Calculated properties

Li3TaO4 in P2/c by HSE06 -> lattice thermal conductivity along the most conductive direction at 300 K from the Boltzmann transport equation with HSE06 3.09 W/m-K
spinel Ni2GeO4, temperature: 300 by HSE06 (remark: without scattering by spins) -> lattice thermal conductivity along the most conductive direction at 300 K from the Boltzmann transport equation with HSE06 33.67 W/m-K, isotopically pure mean κL at 300 K (HSE06, BTE) 34.73 W/m-K, κ_lat (a axis, 300 K, HSE06 BTE) 33.67 W/m-K, lattice thermal conductivity κb at 300 K from HSE06 BTE calculations 33.67 W/m-K, lattice thermal conductivity along the c axis at 300 K (BTE, HSE06) 33.67 W/m-K
Gd3InO6 in R-3, temperature: 300 by HSE06 (remark: without scattering by spins) -> lattice thermal conductivity along the most conductive direction at 300 K from the Boltzmann transport equation with HSE06 10.58 W/m-K, isotopically pure mean κL at 300 K (HSE06, BTE) 10.24 W/m-K, κ_lat (a axis, 300 K, HSE06 BTE) 10.58 W/m-K, lattice thermal conductivity κb at 300 K from HSE06 BTE calculations 10.58 W/m-K, lattice thermal conductivity along the c axis at 300 K (BTE, HSE06) 9.40 W/m-K
chalcopyrite MgGeP2, temperature: 300 by HSE06 -> lattice thermal conductivity along the most conductive direction at 300 K from the Boltzmann transport equation with HSE06 26.34 W/m-K, isotopically pure mean κL at 300 K (HSE06, BTE) 25.58 W/m-K, 4-phonon scattering normalised by total scattering for heat-transporting modes at 300 K (phonon Boltzmann equation, HSE06 hybrid DFT) 6.3 %, phonon mean free path at 50% cumulative lattice thermal conductivity at 300 K (BTE, HSE06) 209.1 nm, κ_lat (a axis, 300 K, HSE06 BTE) 23.18 W/m-K, lattice thermal conductivity κb at 300 K from HSE06 BTE calculations 23.18 W/m-K